DFT results

## monoclinic CuAg2BaF6 (P21/c)
r2SCAN shifted to the HSE06 gap results
index of refraction at 58° to the a-axis for a wavelength of 589 nm: 1.60
refractive index at 589 nm for light polarized along b: 1.64
RI at 589 nm (30° from the c axis): 1.65

## rhombohedral ZrSc3Na3S8 (R-3m)
r2SCAN + spin-orbit coupling results
spin splitting of the valence band: 0.00 meV
α (VB spin splitting): 0.00 eV Å
conduction-band spin splitting: 0.00 meV
conduction-band spin-splitting coefficient α: 0.00 eV Å